Computed values

compound & space group & case & theory & remark & theoretical band-gap energy [eV] \\
\hline
Cs2SeF4Cl2 & I4/m & - & DFT-HSE06 & - & 3.88 \\
CuNiP$_{2}$O$_{7}$ & P-1 & - & DFT-HSE06 & - & 3.93 \\
Cd2Fe3O8 & C2 & - & DFT-HSE06 & - & 1.27 \\
GaAl$_{2}$Sb$_{3}$ & P3m1 & - & DFT-PBEsol & - & 0.48 \\
Ba$_{4}$AlNbO$_{8}$ & Cmmm & - & DFT-HSE06 & - & 4.13 \\
BaTm2Te4 & Pnma & - & DFT-HSE06 & 4f levels left out & 1.35 \\
HfZrTiS6 & P3m1, #156 & -0.75% [11-20] uniaxial strain & HISS & - & 1.50 \\
LaI$_{2}$Br & Cmcm & - & DFT-HSE06 & - & 3.19 \\